Calculated properties

crystal; symmetry; system; theory; κL [W m⁻¹ K⁻¹]; isotopically pure lattice thermal conductivity [W m⁻¹ K⁻¹]; lattice thermal conductivity at a grain size of 100 nm [W m⁻¹ K⁻¹]; phonon thermal diffusivity [mm²/s]; heat capacity at constant volume (Cv) [MJ/(m³ K)]; mode-heat-capacity-weighted average anharmonic linewidth as a percentage of frequency
Ba3P3N7; No. 13; T = 600 K; r²SCAN; 3.3; 3.3; 2.4; 1.4; 2.40; 2.2